formula & space group & system & method & remark & result \\
\hline
CsBaF3 & R3c & on the lattice of FrBaF3 & HSE06 & - & lowest optical phonon at the zone centre (negative if imaginary) 43.79 cm⁻¹ \\
cubic rubidium chloride (110)/cubic strontium titanate (110) junction & - & - & r²SCAN+rVV10 & - & work of separation 0.631 J/m²; shortest distance across 2.68 Å; interface dipole -0.875 eV \\
ordered ScGa$_{0.5}$Al$_{1.5}$ & Pmm2, orthorhombic & - & r²SCAN & - & mean Bader charge (Sc) 1.35 e; mean Bader charge (Ga) -1.83 e; mean Bader charge (Al) -0.29 e \\
ordered RbBr$_{0.4}$Cl$_{0.6}$ & C2/m, monoclinic & - & r²SCAN+rVV10 shifted to the HSE06 gap & - & refractive index at long wavelengths 1.57; electronic permittivity 2.45; refractive index at 589 nm 1.59; birefringence at long wavelengths 0.009; birefringence at 589 nm 0.009; Abbe number 43 \\
TlAlTiO4 & Imm2 & - & r²SCAN & - & volume 17.0 Å³/atom \\
YTiRh2 & P4/mmm & - & r²SCAN & - & interband ε2 (3 eV) 16; interband ε2 (5 eV) 9.8 \\
CaMg2CdO4 & Cmmm & -3% biaxial strain in the (001) plane & GGA-PBEsol & doubtful: two programs disagree under PBEsol & lowest optical phonon at the zone centre (negative if imaginary) 135.8 cm⁻¹ \\
ordered Si$_{0.5}$Sn$_{0.5}$ & I-4, tetragonal & +0.8% equibiaxial strain in (001) & GW (G0W0 from HSE06) & - & calculated band gap 1.00 eV \\
Sc3PtCu2 & P4/mmm & - & GGA-PBEsol & - & elastic constant C33 158.1 GPa; elastic constant C44 54.84 GPa; Poisson's ratio (Hill average) 0.311; longitudinal speed of sound in a polycrystal 4.857 km/s; transverse speed of sound in a polycrystal 2.543 km/s; elastic Debye temperature 330.5 K \\
AuSbPo & C2/c & - & r²SCAN+rVV10 & - & nearest neighbours (Au–Sb) 2.70 Å; nearest neighbours (Au–Po) 2.83 Å \\
Hf1 Ir1 Li1 Sn1 & F-43m, cubic & - & GGA-PBEsol & - & hole mass (harmonic mean over directions) 0.636 m_e; shear modulus (Hill average) 81.20 GPa; Young's modulus (Hill average) 207.7 GPa; elastic constant C11 225.3 GPa; elastic constant C12 122.0 GPa \\
Bi2 O9 Sr4 & P2$_{1}$/c, monoclinic & N substituting for O (N$_\text{O}$), Wyckoff position 4e at (0.23, 0.54, 0.47), chemical potentials fixed by the host's decomposition products & r²SCAN with HSE06 band edges & - & formation energy with Fermi level at valence band top (charge +3) -0.83 eV; formation energy with Fermi level at valence band top (charge +2) 0.14 eV; formation energy with Fermi level at valence band top (charge +1) 2.45 eV; formation energy with Fermi level at valence band top (charge 0) 4.77 eV; formation energy with Fermi level at valence band top (charge -1) 6.70 eV \\
titanium nitride (110)/ML tin selenide & - & - & r²SCAN+rVV10 & the sheet didn't stay whole & unrelaxed work of separation 3.22 J/m²; work function of the contact 3.05 eV; change of vacuum level on adding the sheet 1.60 eV \\
ordered Mg$_{0.4}$Cd$_{0.6}$Se & I-4m2, tetragonal & - & r²SCAN+rVV10 & - & shear modulus 15.4 GPa; Young's modulus 42.1 GPa; Poisson ratio 0.37; density 4.73 g/cm³; hydrostatic bulk modulus 52.5 GPa; universal anisotropy index 1.3 \\
C$_{8}$H$_{8}$K$_{2}$O$_{8}$Zn & C2/c, monoclinic & - & r²SCAN+rVV10 shifted to the HSE06 gap & - & refractive index at long wavelengths 1.57; electronic permittivity 2.46; refractive index at 589 nm 1.58; birefringence at long wavelengths 0.030; birefringence at 589 nm 0.032; Abbe number 61 \\
CdPSe$_{3}$/hafnium nitride iodide heterobilayer & - & - & HSE06 with r²SCAN's spin-orbit shift & - & calculated lower sheet's gap 1.367 eV; calculated upper sheet's gap 2.368 eV \\
sodium cobalt carbonophosphate & P2$_{1}$, monoclinic & - & r²SCAN+U & - & elastic constant (C44) 3.3 GPa; elastic constant (C55) 40.9 GPa; elastic constant (C66) 28.7 GPa; elastic constant (C15) 7.1 GPa; elastic constant (C25) 4.1 GPa; elastic constant (C35) -0.3 GPa \\
Al1 Cs1 F6 Rb2 & R-3m, rhombohedral & - & HSE06 & - & calculated band gap 7.65 eV \\
La3MgZn8 & R3m & - & r²SCAN & - & resistivity times mean free path along worst axis 35.4 ×10⁻¹⁶ Ω m² \\
hexagonal beryllium oxide (0001)B/rhombohedral alumina(01-12) heterointerface, coincidence cell 2 & - & - & r²SCAN+rVV10 with HSE06 band edges & - & valence offset (film less substrate) -0.248 eV; conduction offset (film less substrate) 1.15 eV \\
Co3NiSb12 & R-3 & - & r²SCAN & - & volume 23.5 Å³/atom \\
Be1 Br1 Cl1 & Ima2, orthorhombic & - & r²SCAN+rVV10 & - & volume 24.3 Å³/atom \\
Ca3HfZr2N6 & C2/m & Li on Ca's site, site 2a at 0 0 0 & DD-RSH-CAM & - & transition level above valence band (0/-1) 0.00 eV; transition level below conduction band (0/-1) 1.54 eV \\
CaAg2In & P63/mmc & - & WC & - & density of states within about 0.2 eV of the Fermi level 0.427 states/eV per atom \\
Al1 O6 Te1 Y1 & P-31c, trigonal & Cr substituting for Te (Cr$_\text{Te}$) & r²SCAN with HSE06 band edges & further charges may be stable & unpaired electrons (charge +1) 1; unpaired electrons (charge 0) 0.00; unpaired electrons (charge -1) 1; unpaired electrons (charge -2) 2; unpaired electrons (charge -3) 3 \\
Al1 Mn1 Zr1 & Amm2, orthorhombic & - & r²SCAN & - & nearest neighbours (Mn–Mn) 2.54 Å; nearest neighbours (Mn–Al) 2.57 Å; nearest neighbours (Zr–Al) 3.05 Å; nearest neighbours (Zr–Mn) 3.05 Å \\
Ba2 Co1 O6 P1 & Fm-3m, cubic & AFM, alternating (001) planes & r²SCAN & doubtful: the result may have an error that comes from the set-up or the analysis & largest spin moment on one atom 2.781 μB \\
C$_{18}$H$_{14}$F$_{4}$I$_{2}$N$_{4}$ & C2/m, monoclinic & - & HSE06 & - & calculated least direct gap 3.78 eV; calculated band gap with spin-orbit coupling 3.55 eV; calculated least direct gap with spin-orbit coupling 3.68 eV \\
Cs2AgAuCl6 & Fm-3m & - & r²SCAN+rVV10 & - & absorption of a small sphere in water (400 to 700 nm) 15 μm²/μm³; absorption of a small sphere in water (700 to 1350 nm) 39 μm²/μm³ \\
Cr1 F4 Ra1 & I4/mcm, tetragonal & - & r²SCAN+U & - & nearest neighbours (Cr–F) 1.96 Å; nearest neighbours (Ra–F) 2.75 Å \\
La1 Ru1 Sr1 Y2 & P4/mmm, tetragonal & - & r²SCAN & - & nearest neighbours (La–Ru) 2.79 Å; nearest neighbours (Y–Ru) 2.79 Å; nearest neighbours (Sr–La) 3.94 Å \\
Al2SbP & I-42d & - & r²SCAN, Reuss's bound at 300 K & - & Reuss bulk modulus at 300 K by r2SCAN 69.5 GPa \\